monoclinic GaPtY2 [P21/m, No. 11]
functional: r2SCAN
D(EF) with spin-orbit interaction: 0.70 per eV per atom

trigonal InTa3V8 [P3m1, No. 156]
functional: r2SCAN
D(EF) with spin-orbit interaction: 0.96 per eV per atom

tetragonal InRu2Sn [P4/mmm, No. 123]
functional: r2SCAN
D(EF) with spin-orbit interaction: 0.32 per eV per atom

monoclinic AlAu5Sn [C2/c, No. 15]
functional: r2SCAN
D(EF) with spin-orbit interaction: 0.32 per eV per atom

V6WGe [Pm-3]
functional: r2SCAN
D(EF) with spin-orbit interaction: 0.71 per eV per atom

monoclinic Na3NbSe6Tl2 [C2/m, No. 12]
functional: r2SCAN+rVV10
D(EF) with spin-orbit interaction: 0.14 per eV per atom

rhombohedral Cs3Se8SnU3 [R-3m, No. 166]
functional: r2SCAN+rVV10
D(EF) with spin-orbit interaction: 0.32 per eV per atom

tetragonal CaIr5Sc4 [P4/mmm, No. 123]
functional: r2SCAN
D(EF) with spin-orbit interaction: 0.25 per eV per atom
spin-orbit-corrected cohesive energy E_coh: 5.93 eV/atom

orthorhombic Au6Pd5Zn [Immm, No. 71]
functional: r2SCAN
D(EF) with spin-orbit interaction: 0.31 per eV per atom

Sr2GaBiP [P21/m]
functional: r2SCAN+rVV10
D(EF) with spin-orbit interaction: 0.46 per eV per atom

tetragonal FeNb2W [P4/mmm, No. 123]
functional: r2SCAN
D(EF) with spin-orbit interaction: 0.71 per eV per atom
spin-orbit-corrected cohesive energy E_coh: 6.19 eV/atom

cubic MgNiPdSn [F-43m, No. 216]
functional: r2SCAN
D(EF) with spin-orbit interaction: 0.42 per eV per atom

monoclinic AsBiInSr2 [P21/m, No. 11]
functional: r2SCAN+rVV10
D(EF) with spin-orbit interaction: 0.18 per eV per atom

V5W3 [Cmmm]
functional: r2SCAN
D(EF) with spin-orbit interaction: 1.11 per eV per atom
spin-orbit-corrected cohesive energy E_coh: 5.79 eV/atom

tetragonal GaIr2Mn [P4/mmm, No. 123]
functional: r2SCAN
D(EF) with spin-orbit interaction: 0.40 per eV per atom

tetragonal Al2CoNiPt2Ti2 [P-4m2, No. 115]
functional: r2SCAN
D(EF) with spin-orbit interaction: 0.44 per eV per atom
spin-orbit-corrected cohesive energy E_coh: 5.35 eV/atom

Mg2PtSi2 [C2/m]
functional: r2SCAN
D(EF) with spin-orbit interaction: 0.25 per eV per atom
spin-orbit-corrected cohesive energy E_coh: 4.09 eV/atom

PbUS3 [Pnma]
functional: r2SCAN+rVV10
D(EF) with spin-orbit interaction: 0.44 per eV per atom

Mg2InSn2 [Cmmm]
functional: r2SCAN
D(EF) with spin-orbit interaction: 0.39 per eV per atom

hexagonal Au3Zr5 [P63/mcm, No. 193]
functional: r2SCAN
D(EF) with spin-orbit interaction: 0.83 per eV per atom

monoclinic ordered Ta0.5Nb1.5Ru3 [P21/m, No. 11]
functional: r2SCAN
D(EF) with spin-orbit interaction: 0.58 per eV per atom
spin-orbit-corrected cohesive energy E_coh: 6.58 eV/atom

tetragonal GeIr4La2Sb3 [P-4m2, No. 115]
functional: r2SCAN
D(EF) with spin-orbit interaction: 0.57 per eV per atom

monoclinic FePt3Zn [C2/c, No. 15]
functional: r2SCAN
D(EF) with spin-orbit interaction: 0.51 per eV per atom
spin-orbit-corrected cohesive energy E_coh: 4.66 eV/atom

tetragonal Pd2Sn2Sr [I4/mmm, No. 139]
functional: r2SCAN
D(EF) with spin-orbit interaction: 0.52 per eV per atom

VRh2Ir [Cmcm]
functional: r2SCAN
D(EF) with spin-orbit interaction: 0.49 per eV per atom
spin-orbit-corrected cohesive energy E_coh: 5.86 eV/atom

orthorhombic CdSbTl [Pnma, No. 62]
functional: r2SCAN+rVV10
D(EF) with spin-orbit interaction: 0.016 per eV per atom

PdSnTe4 [P2/m]
functional: r2SCAN+rVV10
D(EF) with spin-orbit interaction: 0.44 per eV per atom

rhombohedral ordered Ta0.8Nb0.2Se2 [R3m, No. 160]
functional: r2SCAN+rVV10
D(EF) with spin-orbit interaction: 0.52 per eV per atom

monoclinic O4Se3Yb4 [C2/m, No. 12]
functional: r2SCAN
D(EF) with spin-orbit interaction: 1.08 per eV per atom

tetragonal BiGaNi5 [P4/mmm, No. 123]
functional: r2SCAN
D(EF) with spin-orbit interaction: 0.52 per eV per atom

tetragonal Ir5MnRh2 [I4/mmm, No. 139]
functional: r2SCAN
D(EF) with spin-orbit interaction: 0.97 per eV per atom
spin-orbit-corrected cohesive energy E_coh: 5.84 eV/atom

tetragonal AuNbPdTa [P4mm, No. 99]
functional: r2SCAN
D(EF) with spin-orbit interaction: 1.00 per eV per atom